First-principles data

According to r²SCAN, Co₄Pt (I4/m, #87) has a ΔHf of 0.0 eV per atom.
According to r²SCAN, La₂SnGe₂ (P4/mbm, #127) has a stiffness coefficient c11 of 74.8 GPa, a stiffness coefficient c12 of 63.0 GPa, a stiffness coefficient c13 of 47.8 GPa, a stiffness coefficient c33 of 126 GPa, a stiffness coefficient c44 of 33.7 GPa and a stiffness coefficient c66 of 21.8 GPa.
At the r²SCAN level, Sc₆CoAl₂ (P6̄2m, #189) shows an ε1 at 633 nm of -0.23 and an absorptive part ε2 of the complex permittivity for 633 nm light of 15.
According to r²SCAN, CsLiMgS2 (I-4m2) has a theoretical density of 3.04 g cm⁻³, an energy relative to the most stable decomposition products of -37 meV/atom and a cohesive energy Ec of 3.58 eV per atom.